At the PBE level, ZrO2 (Pbcn) shows a unit cell volume of 151.8 Å³, a number of formula units Z of 4 and a volume per atom of 12.65 Å³. According to GFN1-xTB (tight binding), Ti5C4N (Immm) has a unit cell volume (Z = 2) of 193.9 Å³.